Calculated properties

C1 Ti1 W1 (P3m1)
functional: PET-OMAD-S (machine-learned potential)
cell volume V: 36.85 Å³
number of atoms in the cell: 3
volume per atom: 12.28 Å³

In2Ga2P3As (R3m)
functional: GFN1-xTB (tight binding)
unit cell volume (hexagonal axes): 584.2 Å³
number of formula units Z: 3